Compound	Symmetry	Theory	Result
Y3Mg2Au3In	Amm2	DFT-r2SCAN	volume of the unit cell (Z = 2) 408.1 Å³
RbCuS	I4/mmm	DFT-PBEsol	volume of the unit cell (24 atoms) 765.4 Å³